orthorhombic NiGe
functional: r²SCAN, harmonic
top of the phonon spectrum by r2SCAN: 283 cm⁻¹
lowest phonon among the waves that double the cell (negative if imaginary) by r2SCAN: 75 cm⁻¹
ratio of the lowest phonon gap's upper edge to its lower (1 if there is no gap) by r2SCAN: 1
root-mean-square displacement of Ge along one axis at 0 K by r2SCAN: 0.039 Å
mean frequency of Ge's vibrations by r2SCAN: 179 cm⁻¹
mean force constant of Ge by r2SCAN: 153 N/m

baddeleyite-type HfO<sub>2</sub>, 600 K
functional: r²SCAN
lattice thermal conductivity: 6.0 W/(m K)
isotopically pure lattice thermal conductivity: 6.0 W/(m K)
lattice thermal conductivity in 100 nm grains: 4.8 W/(m K)
lattice thermal diffusivity: 1.8 mm²/s
isochoric heat capacity: 3.31 MJ/(m³ K)
heat capacity weighted anharmonic linewidth percent of frequency: 3.2

calcium indium nitride (CaIn<sub>2</sub>N<sub>2</sub>) [R-3m, #166]
functional: r²SCAN
formation energy: -0.5 eV/atom

Tl/AlGaAs<sub>2</sub>(001) Schottky junction
functional: r²SCAN
interface energy: 0.69 J/m²

Zn<sub>2</sub>Si<sub>2</sub>As<sub>3</sub>P [C2, #5], V<sub>Si</sub> center
functional: HSE06
transition level above valence band (-3/-4): 1.68 eV
transition level below conduction band (-3/-4): 0.11 eV

ZrMo<sub>2</sub>CN<sub>2</sub> [I4mm, #107]
functional: r²SCAN
density of states within about 0.2 eV of the Fermi level: 0.408 states/eV per atom
Drude plasma energy (mean over directions): 5.571 eV
Drude plasma energy (in the basal plane): 6.777 eV
Drude plasma energy (along c): 1.120 eV
resistivity times mean free path, ρλ (mean over directions): 9.219 10⁻¹⁶ Ω m²
resistivity times mean free path, ρλ (in the basal plane): 6.271 10⁻¹⁶ Ω m²

cubic NaF(100)/cubic ZrO<sub>2</sub>(111) interface
functional: r²SCAN+rVV10
work of separation: 0.60 J/m²
shortest distance across: 2.17 Å
interface dipole: -1.92 eV

Y2Ru5SiB2 [P4/mbm]
functional: r²SCAN
colour CIELAB (L*): 70
colour CIELAB (a*): 3
colour CIELAB (b*): -1
colour CIELAB (C*): 3